Calculated properties

With GGA-PBEsol, we obtain for half-Heusler IrZrAs a volume of the unit cell of 225.9 Å³ and a number of formula units Z of 4.

Calculations on WCrV$_{8}$ (space group C2/m) with GGA-PBEsol yield a volume of the unit cell (Z = 2) of 260.2 Å³.

With r2SCAN0, we obtain for CsIO$_{3}$ (caesium iodate) (space group R3m) a volume of the unit cell (hexagonal axes) of 304.2 Å³ and a number of formula units Z of 3.

With GGA-PBEsol, we obtain for InLu$_{2}$Si$_{2}$ (space group Immm) a volume of the unit cell of 199.3 Å³ and a number of formula units Z of 2.

Calculations on Rh$_{2}$CaB$_{2}$N (space group I4/mmm) with r²SCAN yield a volume of the unit cell of 144.4 Å³ and a number of formula units Z of 2.

With r²SCAN, we obtain for Mn$_{2}$YPbO$_{6}$ (space group Pmc2$_{1}$) a volume of the unit cell of 225.2 Å³, a number of atoms in the cell of 20 and a volume per atom of 11.26 Å³.

Calculations on GaInYN$_{3}$ (space group Imm2) with PET-OMAD-S (machine-learned potential) yield a volume of the unit cell of 146.3 Å³ and a number of formula units Z of 2.

With optB88-vdW, we obtain for Y5In (space group P4/mmm) a volume of the unit cell of 180.0 Å³ and a number of formula units Z of 1.

Calculations on La3Ru2NiSn3 (space group P-62m) with SG4 yield a volume of the unit cell (Z = 1) of 194.9 Å³.

With r²SCAN, we obtain for Fe$_{4}$MnLi$_{3}$O$_{8}$ (space group P1) a volume of the unit cell of 358.4 Å³ and a number of formula units Z of 2.

Calculations on InAuSb$_{2}$ (space group P4/mmm) with GGA-PBEsol yield a volume of the unit cell of 97.28 Å³ and a number of formula units Z of 1.

Calculations on Mn$_{2}$NiTeO$_{6}$ (space group R3) with r2SCAN+U yield a volume of the unit cell (hexagonal axes, 30 atoms) of 340.2 Å³.

With LDA, we obtain for K3N (space group P63/mmc) a volume of the unit cell of 184.2 Å³ and a number of formula units Z of 2.

With r2SCAN+rVV10, we obtain for HgB$_{2}$F$_{6}$ (space group C2/c) a volume of the unit cell of 610.2 Å³ and a number of formula units Z of 4.

With r²SCAN, we obtain for TiPbTeO$_{6}$ (space group P312) a volume of the unit cell (9 atoms) of 126.7 Å³.

Calculations on half-Heusler BiNiMg with r²SCAN yield a volume of the unit cell (Z = 4) of 238.9 Å³.

With r²SCAN, we obtain for LaYAgAl (space group F-43m) a volume of the unit cell of 420.2 Å³ and a number of atoms in the cell of 16.

Calculations on In$_{2}$Al$_{2}$BP$_{5}$ (space group Cm) with r²SCAN yield a volume of the unit cell (20 atoms) of 406.0 Å³ and a volume per atom of 20.30 Å³.

Calculations on cubic germanium(II) selenide with r2SCAN+rVV10 yield a volume of the unit cell (Z = 4) of 174.8 Å³.

With GGA-PBE, we obtain for LiAgClBr (space group P3m1) a volume of the unit cell of 105.7 Å³, a number of formula units Z of 1 and a volume per atom of 26.43 Å³.

Calculations on WReTe4 (space group Cmm2) with r2SCAN+rVV10 yield a volume of the unit cell of 323.4 Å³ and a number of formula units Z of 2.

With r2SCAN+rVV10, we obtain for InAc$_{2}$K$_{3}$S$_{6}$ (space group C2/m) a volume of the unit cell of 682.8 Å³ and a number of formula units Z of 2.

With r2SCAN+U, we obtain for RaEu2NiO5 (space group Immm) a volume of the unit cell of 261.4 Å³, a number of formula units Z of 2 and a volume per atom of 14.52 Å³.

Calculations on ZnCu$_{2}$PdSc$_{4}$ (space group R$\bar{3}$m) with r²SCAN yield a volume of the unit cell (hexagonal axes) of 422.2 Å³, a number of formula units Z of 3 and a volume per atom of 17.59 Å³.